DFT results

Q: What does r²SCAN+rVV10 give for a cubic Laves phase YNi2(100)/orthorhombic K2Se3(010) stack?
A: The shortest film–substrate distance is 2.28 angstrom and the interface dipole Δ is -1.22 eV.

Task: estimate the r²SCAN+rVV10 result for a cubic PtSn2(110)/cubic AlSb(110) stack.
Answer: shortest film–substrate distance 2.48 angstrom and interface dipole Δ -0.231 eV

Q: What does r²SCAN+rVV10 give for a cubic ScSe(100)/orthorhombic Gd3NbO7(010) stack?
A: The shortest film–substrate distance is 1.93 angstrom and the interface dipole Δ is -0.03 eV.

Task: estimate the r²SCAN+rVV10 result for a cubic TaC(100)/half-Heusler YNiSb(100) stack.
Answer: shortest film–substrate distance 1.82 angstrom and interface dipole Δ 0.12 eV